KNaAsH (space group P3m1) / HISS / electron effective mass m*: 0.26 m0
Pb2BeSTe2 (space group I4/mmm, no. 139) / GGA-PBEsol / electron effective mass m*: 0.25 m0
strontium gallium nitride Sr3Ga2N4 (space group Pnna, no. 52), carriers: electrons / HSE06 with spin-orbit coupling where it matters, over all directions / electron effective mass m*: 0.28 m0
magnesium zinc sulfide Mg2Zn5S7 (space group R3m, no. 160) / HISS / electron effective mass m*: 0.23 m0
Sr2La2Ag2Se3S3 (space group Cm, no. 8) / PBEsol+D3(BJ) / electron effective mass m*: 0.43 m0
lithium lead bismuth selenide LiPb2BiSe4 (space group P2/m, no. 10) / r2SCAN+rVV10 / electron effective mass m*: 0.13 m0
Tl3CeSm2S6 (space group C2/m) / r2SCAN+rVV10 / electron effective mass m*: 5.50 m0
RbSbBrF3 (space group P-1) / r²SCAN / electron effective mass m*: 0.98 m0
K3Hg(NO2)4(NO3) (space group Pnma, no. 62) / r²SCAN / electron effective mass m*: 32.00 m0
lead plutonium fluoride PbPuF6 (space group R-3m, no. 166) / r²SCAN / electron effective mass m*: 18.00 m0
Ba3YFe2O9 (space group P3m1) / r2SCAN+U / electron effective mass m*: 8.00 m0
lithium barium copper oxide LiBa2CuO4 (space group P4/mmm, no. 123) / r²SCAN (remark: doubtful) / electron effective mass m*: 1.43 m0